Simulation summary

When Y4Ga2O9 in P21/c is calculated with r2SCAN, the percentage of the positive CTE contribution offset by negative-Grüneisen modes at 300 K (r2SCAN) is 1 % and the α_V/3 at 300 K (r2SCAN, full QHA) is 6.4 ppm/K.

When HfTe4 in P4/mcc is calculated with r2SCAN, the percentage of the positive CTE contribution offset by negative-Grüneisen modes at 300 K (r2SCAN) is 0.00 %, the α_V/3 at 300 K (r2SCAN, full QHA) is 12.5 ppm/K, the largest principal thermal expansion coefficient at 300 K calculated with r2SCAN is 12.6 ppm/K, the lowest linear thermal expansion coefficient in any direction at 300 K (r2SCAN) is 11.6 ppm/K and the minimum axial CTE at 300 K (r2SCAN) is 11.6 ppm/K.